First-principles data

With DFT-r2SCAN, we obtain for Ca2Pt4AlSi3 in No. 115 an interband ε2 (3 eV) of 8.2 and an interband ε2 (5 eV) of 6.1.
With DFT-r2SCAN, we obtain for WMoNiP3 in C2/m an interband ε2 (0.5 eV) of 62, an interband ε2 (0.75 eV) of 42, an interband ε2 (1 eV) of 34, an interband ε2 (1.25 eV) of 28, an interband ε2 (1.5 eV) of 22 and an interband ε2 (2 eV) of 22.
Calculations on CaMgPdAg in No. 216 with DFT-r2SCAN yield an interband ε2 (3 eV) of 4.7 and an interband ε2 (5 eV) of 2.8.
With DFT-r2SCAN, we obtain for Sr3Ni2Zn9 in Immm an interband ε2 (3 eV) of 8.7 and an interband ε2 (5 eV) of 4.0.
With DFT-r2SCAN, we obtain for Ca2Ga7Ge in No. 115 an interband ε2 (0.5 eV) of 27, an interband ε2 (0.75 eV) of 26, an interband ε2 (1 eV) of 23, an interband ε2 (1.25 eV) of 25, an interband ε2 (1.5 eV) of 25 and an interband ε2 (2 eV) of 28.
With r2SCAN+rVV10, we obtain for La4Bi2SeS in No. 74 an interband ε2 (3 eV) of 10 and an interband ε2 (5 eV) of 7.4.
Calculations on VFeCoIr in No. 47 with DFT-r2SCAN yield an interband ε2 (3 eV) of 24 and an interband ε2 (5 eV) of 7.8.
With DFT-r2SCAN, we obtain for PrPdP in P63/mmc an interband ε2 (3 eV) of 9.2 and an interband ε2 (5 eV) of 8.5.
With DFT-r2SCAN, we obtain for Ba2PtAuZn in P21/m an interband ε2 (0.5 eV) of 46, an interband ε2 (0.75 eV) of 35, an interband ε2 (1 eV) of 29, an interband ε2 (1.25 eV) of 19, an interband ε2 (1.5 eV) of 18 and an interband ε2 (2 eV) of 11.
With DFT-r2SCAN, we obtain for NiSn in Pbam an interband ε2 (0.5 eV) of 56, an interband ε2 (0.75 eV) of 35, an interband ε2 (1 eV) of 29, an interband ε2 (1.25 eV) of 24, an interband ε2 (1.5 eV) of 21 and an interband ε2 (2 eV) of 17.
With r2SCAN+U, we obtain for Ba3Fe2O7 in No. 139 an interband ε2 (0.5 eV) of 6.9, an interband ε2 (0.75 eV) of 11, an interband ε2 (1 eV) of 7.0, an interband ε2 (1.25 eV) of 5.1, an interband ε2 (1.5 eV) of 5.3 and an interband ε2 (2 eV) of 3.0.
Calculations on Dy6FeSb2 in No. 189 with r2SCAN+rVV10 yield an interband ε2 (3 eV) of 12 and an interband ε2 (5 eV) of 8.5.
Calculations on CaMg3Au4 in No. 123 with DFT-r2SCAN yield an interband ε2 (3 eV) of 2.2 and an interband ε2 (5 eV) of 3.6.
With DFT-r2SCAN, we obtain for Sc2Rh4Ga3 in No. 12 an interband ε2 (3 eV) of 14 and an interband ε2 (5 eV) of 12.
With DFT-r2SCAN, we obtain for Rh2IrZn in No. 8 an interband ε2 (0.5 eV) of 133, an interband ε2 (0.75 eV) of 91, an interband ε2 (1 eV) of 71, an interband ε2 (1.25 eV) of 58, an interband ε2 (1.5 eV) of 48 and an interband ε2 (2 eV) of 28.
With DFT-r2SCAN, we obtain for Cu3GeSe2S2 in No. 42 an interband ε2 (0.5 eV) of 21, an interband ε2 (0.75 eV) of 6.6, an interband ε2 (1 eV) of 3.3, an interband ε2 (1.25 eV) of 1.5, an interband ε2 (1.5 eV) of 1.2 and an interband ε2 (2 eV) of 4.7.